Computed values

Within PET-OMat-S (machine-learned potential), Y2PdGe (Amm2) is found to have a Voigt–Reuss–Hill shear modulus of 37.77 GPa, an E_VRH of 97.72 GPa, a Poisson's ratio (Voigt–Reuss–Hill average) of 0.294, a polycrystalline longitudinal elastic wave velocity vl of 4.481 km s⁻¹, a vt (polycrystal) of 2.422 km s⁻¹ and an elastic Debye temperature θD of 282.9 K. Al3CuSc2 (#8) was studied in MACE-MPA-0 (machine-learned potential), where its Voigt–Reuss–Hill shear modulus equals 57.57 GPa, its E_VRH equals 139.1 GPa, its Poisson's ratio (Voigt–Reuss–Hill average) equals 0.208, its polycrystalline longitudinal elastic wave velocity vl equals 6.523 km s⁻¹, its vt (polycrystal) equals 3.962 km s⁻¹ and its elastic Debye temperature θD equals 500.2 K. Within MACE-MPA-0 (machine-learned potential), BaPtGaGe2 (I4mm) is found to have a Voigt–Reuss–Hill shear modulus of 32.66 GPa, an E_VRH of 84.54 GPa, a second-order elastic constant C11 of 115.2 GPa, a second-order elastic constant C12 of 40.78 GPa, a second-order elastic constant C13 of 46.75 GPa and a second-order elastic constant C33 of 117.8 GPa. Within GGA-PBEsol, Na6H2ClF3 (Cm) is found to have a Voigt–Reuss–Hill shear modulus of 20.48 GPa, an E_VRH of 50.68 GPa, a maximum zone-centre phonon frequency ω_max of the modelled cell of 815.3 1/cm, a formation energy referenced to the P-3m1 phases of Na3HF2 and Na3HCl2 of 35.30 meV atom⁻¹, a Poisson's ratio (Voigt–Reuss–Hill average) of 0.237 and a polycrystalline longitudinal elastic wave velocity vl of 5.180 km s⁻¹. ordered ThNBr0.25Cl0.75 (#107) was studied in PET-MAD-S 1.6 (machine-learned potential), where its Voigt–Reuss–Hill shear modulus equals 41.84 GPa, its E_VRH equals 104.7 GPa, its maximum zone-centre phonon frequency ω_max of the modelled cell equals 674.3 1/cm, its formation energy referenced to the P4/nmm phases of ThNCl and ThNBr equals 6.559 meV atom⁻¹, its Poisson's ratio (Voigt–Reuss–Hill average) equals 0.251 and its polycrystalline longitudinal elastic wave velocity vl equals 3.950 km s⁻¹. Within GGA-PBEsol, LiCsTeBr4Cl2 (#5) is found to have a Voigt–Reuss–Hill shear modulus of 4.32 GPa, an E_VRH of 11.52 GPa, a maximum zone-centre phonon frequency ω_max of the modelled cell of 279.2 1/cm, a formation energy referenced to the P312 phases of CsLiTeCl6 and CsLiTeBr6 of -0.633 meV atom⁻¹, a Poisson's ratio (Voigt–Reuss–Hill average) of 0.333 and a polycrystalline longitudinal elastic wave velocity vl of 2.257 km s⁻¹. Sn2HfS6 (#148) was studied in MACE-MPA-0+D3(BJ) (machine-learned potential), where its Voigt–Reuss–Hill shear modulus equals 24.20 GPa, its E_VRH equals 61.55 GPa, its second-order elastic constant C11 equals 131.7 GPa, its second-order elastic constant C12 equals 46.69 GPa, its second-order elastic constant C13 equals 20.75 GPa and its second-order elastic constant C33 equals 41.16 GPa. NiCo2Ir (#123) was studied in PET-OMat-S (machine-learned potential), where its Voigt–Reuss–Hill shear modulus equals 104.8 GPa, its E_VRH equals 261.3 GPa, its second-order elastic constant C11 equals 260.7 GPa, its second-order elastic constant C12 equals 130.9 GPa, its second-order elastic constant C13 equals 128.0 GPa and its second-order elastic constant C33 equals 250.7 GPa. Ca4Pt4AlCd (Pmmn) (2 + 2 superlattice) was studied in PET-OMAD-S (machine-learned potential), where its Voigt–Reuss–Hill shear modulus equals 33.82 GPa, its E_VRH equals 89.10 GPa, its Poisson's ratio (Voigt–Reuss–Hill average) equals 0.317, its polycrystalline longitudinal elastic wave velocity vl equals 3.873 km s⁻¹, its vt (polycrystal) equals 2.004 km s⁻¹ and its elastic Debye temperature θD equals 241.0 K. Pd3HfSi4 (#6) was studied in PET-OMat-S (machine-learned potential), where its Voigt–Reuss–Hill shear modulus equals 26.59 GPa, its E_VRH equals 74.53 GPa, its Poisson's ratio (Voigt–Reuss–Hill average) equals 0.401, its polycrystalline longitudinal elastic wave velocity vl equals 4.563 km s⁻¹, its vt (polycrystal) equals 1.853 km s⁻¹ and its elastic Debye temperature θD equals 246.1 K. ordered InP0.4As0.6 (#8) was studied in PET-OMAD-S (machine-learned potential), where its Voigt–Reuss–Hill shear modulus equals 27.63 GPa, its E_VRH equals 71.39 GPa, its Poisson's ratio (Voigt–Reuss–Hill average) equals 0.292, its empirically predicted hardness HV equals 4.172 GPa, its polycrystalline longitudinal elastic wave velocity vl equals 4.219 km s⁻¹ and its vt (polycrystal) equals 2.287 km s⁻¹. Within MACE-MPA-0+D3(BJ) (machine-learned potential), Ga2AlK3Sb3H3 (#8) is found to have a Voigt–Reuss–Hill shear modulus of 14.62 GPa, an E_VRH of 37.20 GPa, a maximum zone-centre phonon frequency ω_max of the modelled cell of 1514 1/cm, a formation energy referenced to the R3m phases of KAlSbH and KGaSbH of 2.041 meV atom⁻¹, a Poisson's ratio (Voigt–Reuss–Hill average) of 0.273 and a polycrystalline longitudinal elastic wave velocity vl of 3.576 km s⁻¹. Within PET-OMat-S (machine-learned potential), GaPtCoMn (#216) is found to have a Voigt–Reuss–Hill shear modulus of 57.73 GPa, an E_VRH of 155.1 GPa, a second-order elastic constant C11 of 197.2 GPa, a second-order elastic constant C12 of 149.2 GPa, a second-order elastic constant C44 of 102.4 GPa and a maximum zone-centre phonon frequency ω_max of the modelled cell of 232.1 1/cm. Ti4ZnGeC2 (P-6m2) was studied in PET-MAD-S 1.6 (machine-learned potential), where its Voigt–Reuss–Hill shear modulus equals 83.44 GPa, its E_VRH equals 208.6 GPa, its second-order elastic constant C11 equals 265.0 GPa, its second-order elastic constant C12 equals 79.91 GPa, its second-order elastic constant C13 equals 84.63 GPa and its second-order elastic constant C33 equals 226.8 GPa. Within PET-OMat-S (machine-learned potential), Y2Cu2Sn (Cmmm) is found to have a Voigt–Reuss–Hill shear modulus of 33.55 GPa, an E_VRH of 87.49 GPa, a Poisson's ratio (Voigt–Reuss–Hill average) of 0.304, a polycrystalline longitudinal elastic wave velocity vl of 4.237 km s⁻¹, a vt (polycrystal) of 2.248 km s⁻¹ and an elastic Debye temperature θD of 270.3 K. Within SevenNet-0 (machine-learned potential), Zr4AsSe3S2 (#12) is found to have a Voigt–Reuss–Hill shear modulus of 26.51 GPa, an E_VRH of 68.74 GPa, a maximum zone-centre phonon frequency ω_max of the modelled cell of 284.3 1/cm, a formation energy referenced to the C2/m phases of Zr4AsSe5 and Zr4AsS5 of -3.787 meV atom⁻¹, a Poisson's ratio (Voigt–Reuss–Hill average) of 0.297 and a polycrystalline longitudinal elastic wave velocity vl of 4.178 km s⁻¹.